compound	space group	functional	result
BaAg6As2	P4/mmm	r2SCAN meta-GGA	volume of the unit cell (9 atoms) 189.5 Å³
In	Cmcm	MS2	volume of the conventional unit cell 101.8 Å³; number of atoms in the cell 4
LaAcF6	Pmmn	r²SCAN+rVV10	volume of the unit cell (Z = 2) 228.6 Å³; volume per atom 14.29 Å³
C40 VSi2	-	DFT-LDA	volume of the unit cell (9 atoms) 109.7 Å³
Zr2GaSe3S	C2/m	DFT (PBEsol)	cell volume V 682.0 Å³; number of formula units Z 4; volume per atom 24.36 Å³
TaNbW2C3	R3m	r²SCAN+SOC	volume of the unit cell (hexagonal axes, Z = 3) 247.5 Å³
CsCu2P	R-3m	HSE06 hybrid DFT	unit cell volume (hexagonal axes, 24 atoms) 704.2 Å³
In2GaBAs4	Pmm2	AM05	cell volume 185.7 Å³; number of formula units Z 1
Sc3CuAu	P2/m	PET-OMat-S (machine-learned potential)	volume of the conventional unit cell 211.2 Å³; number of atoms in the cell 10
La2YLuPSbBi2	Pm	r2SCAN meta-GGA	volume of the conventional unit cell (8 atoms) 249.0 Å³
SrHfO3	Pnma	PET-MAD-S 1.6+D3(BJ) (machine-learned potential)	unit cell volume 270.6 Å³; number of atoms in the cell 20
BeAg2PbSe4	I-4	MACE-MPA-0 (machine-learned potential)	cell volume V (Z = 2) 411.5 Å³; volume per atom 25.72 Å³
TiWSe5	I4mm	PET-OMat-S (machine-learned potential)	unit cell volume 533.6 Å³; number of formula units Z 2
CaLaNiFeO6	Pc	r2SCAN meta-GGA	conventional cell volume 219.2 Å³; number of formula units Z 2
MgS	C2/m	r²SCAN+D3(BJ)	cell volume V (Z = 4) 185.7 Å³
B1 GdN	-	SevenNet-0 (machine-learned potential)	unit cell volume (8 atoms) 124.9 Å³
TiTa2V3N6	P3m1	PET-OMat-S (machine-learned potential)	unit cell volume (Z = 1) 115.5 Å³
In3GaTe6	R3	r2SCAN meta-GGA	conventional cell volume (hexagonal axes) 946.1 Å³; number of formula units Z 3
SrFeCO2	P4/mmm	DFT (PBEsol)	unit cell volume (5 atoms) 57.51 Å³
cubic perovskite CaRuO3	-	PET-OMat-S (machine-learned potential)	conventional cell volume 60.02 Å³; number of formula units Z 1
Na2Hg2TeSe	C2/m	r²SCAN+SOC	unit-cell volume (24 atoms) 741.5 Å³; volume per atom 30.90 Å³
Ta4MoPd	P4/mmm	EAM (force field)	unit cell volume 104.7 Å³; number of formula units Z 1; volume per atom 17.45 Å³
CsAsF6	R-3	r2SCAN meta-GGA	unit-cell volume (hexagonal axes) 407.2 Å³; number of formula units Z 3
Pb3Se4	Pbam	MACE-MPA-0 (machine-learned potential)	volume of the unit cell 444.2 Å³; number of formula units Z 2
Co4NiAg	Amm2	r2SCAN meta-GGA	unit cell volume (12 atoms) 143.3 Å³
β-GaTe	-	r²SCAN+rVV10	unit cell volume 243.4 Å³; number of formula units Z 4
cubic Cs2SnBr6	-	PET-OMat-S+D3(BJ) (machine-learned potential)	unit cell volume 1303 Å³; number of formula units Z 4
IrO3	Pnma	r²SCAN+rVV10	conventional cell volume (Z = 4) 169.9 Å³
WNi3Mg2	P4/mmm	HSE06 hybrid DFT	volume of the unit cell 79.85 Å³; number of formula units Z 1; volume per atom 13.31 Å³
chalcopyrite AgFeSe2	-	rev-vdW-DF2	cell volume V 376.2 Å³; number of atoms in the cell 16; volume per atom 23.51 Å³
C9H14N2O2	P2_1	r²SCAN+rVV10	unit-cell volume (54 atoms) 436.3 Å³
CaGa2O4	Pna2_1	r²SCAN+D3	cell volume (Z = 8) 719.0 Å³